{"compound": "P-31m SrSb2O6(10-12) on Pnna GeAsSe(001), fit 2", "method": "r2SCAN+rVV10 with HSE06 band edges", "valence offset (film less substrate) [eV]": -2.17, "conduction offset (film less substrate) [eV]": 0.411}
{"compound": "MnPd14In", "space_group": "P4/mmm", "method": "DFT-r2SCAN", "mean Bader charge (Mn) [e]": 0.98, "mean Bader charge (Pd) [e]": -0.13, "mean Bader charge (In) [e]": 0.89}